Simulation summary

compound & symmetry & system & functional & remark & result \\
\hline
BaSnGe3O9 & P-6c2 & - & r²SCAN & - & electron Fröhlich parameter α_e 2.53; electron polaron binding energy 120 meV; polaron mass for electrons 0.65 m₀; mean longitudinal optical phonon energy 46 meV \\
InSe & I4/mmm & - & DFT-LDA & - & D(E) averaged from about 0.2 eV below to about 0.2 eV above E_F 0.168 states/eV per atom; ⟨v_F⟩ 5.350 10⁵ m/s \\
ZnGaAlTeSe3 & P1 & - & r²SCAN+rVV10 & - & energy above the ground-state hull 29 meV per atom; atomization energy per atom 3.49 eV/atom; theoretical density 4.92 g/cm3; spin-orbit-corrected formation energy per atom -0.757 eV/atom \\
Rb4Sb2S5 & Cm & - & r²SCAN+rVV10 shifted to the HSE06 gap & - & direct absorption onset at α = 1 μm⁻¹ 3.10 eV; calculated energy difference ΔE (absorption onset minus band gap) 0.09 eV; direct absorption onset at α = 10 μm⁻¹ 3.61 eV; direct-transition absorption coefficient α(589 nm) 0.00 per μm; maximum theoretical PV efficiency for a 0.5-micrometer-thick absorber (direct absorption only) 3.2 % \\
K2Se3 & Cmc2_1 & - & r²SCAN + spin-orbit coupling & The undoped crystal's own electrons and holes change the coefficient by 10 μV/K or more up to 10¹⁹ per cm³ at 900 K, and the second set's often at heavier doping and lower temperature too. Those values, of which some even have their sign reversed, hang on the gap, and on giving electrons and holes the same relaxation time. r2SCAN usually makes a gap too narrow. HSE06 gives these bands a gap of 1.49 eV & intrinsic σ/τ along the a axis at 600 K 0.0027 ×10¹⁸ per Ω m s; intrinsic σ/τ along the a axis at 900 K 0.099 ×10¹⁸ per Ω m s; intrinsic b-axis conductivity normalised by the relaxation time τ at 600 K 0.00014 ×10¹⁸ per Ω m s; intrinsic b-axis conductivity normalised by the relaxation time τ at 900 K 0.0041 ×10¹⁸ per Ω m s; intrinsic σ/τ along c at 600 K 0.0015 ×10¹⁸ per Ω m s; intrinsic σ/τ along c at 900 K 0.053 ×10¹⁸ per Ω m s \\
NbWMoS6 & Cm & lattice parameters set to NbWMoSe6 values & HSE & - & calculated E_gap 0.00 eV \\
defect chalcopyrite HgIn2Te4 & - & 300 K & r²SCAN+rVV10 & - & median mean free path Λ of thermal energy carriers 54 nm; median speed of heat-carrying phonons 1.3 km/s; thermal-conductivity-weighted median phonon lifetime 34 ps \\
Tl2SeOF4 & Cmcm & - & r²SCAN+rVV10 shifted to the HSE06 gap & - & static index of refraction (electronic only) 1.92; ε_inf 3.67; RI at 589 nm 1.96; long-wavelength birefringence 0.103; Δn(589 nm) 0.120; Abbe no. 26 \\
a-Hf0.9Be0.1O1.9/ML MoSe2 gate stack & - & - & r²SCAN with hybrid band edges & a learned potential made the glass; this method failed its lab check & conduction band offset (CBO, Hf0.9Be0.1O1.9 relative to MoSe2) 1.829 eV; valence band offset (VBO, barrier for holes) 2.462 eV \\
Y2Ni4Ge3Sb & P-4m2 & - & r²SCAN & - & calculated E_g^SOC 0.00 eV \\
film of Al(100) on TlInSe2(100), coincidence cell 4 & - & - & r²SCAN+rVV10 with HSE06 band edges & this method failed a lab check: a barrier's change between two metals on one substrate & n-type SBH -0.127 eV; p-type SBH 1.08 eV \\
ZrMoV4 & F-43m & - & r²SCAN & doubtful & λ 0.897; mean free path of electrons at 300 K 1.279 nm \\
CaInICl2 & Cmc2_1 & - & r²SCAN & - & mean separation ⟨d⟩ between iodine and its 2 closest neighbors 3.165 Å \\
MgRuGe & P4/nmm & - & r²SCAN & - & reflectivity (450 nm) 42 %; reflectivity (550 nm) 51 %; reflectivity (633 nm) 57 %; reflectivity (650 nm) 57 % \\
TmAgSe2 & P2_12_12_1 & Tm-site Zr (Zr_Tm), under the most favorable growth conditions for the defect & r²SCAN with HSE06 band edges & - & defect formation energy at mid-gap 0.88 eV \\
Tm6Ni2Sn & Immm & - & r²SCAN & - & mean ε2 over 800–2500 nm (interband only, no Drude term) 39 \\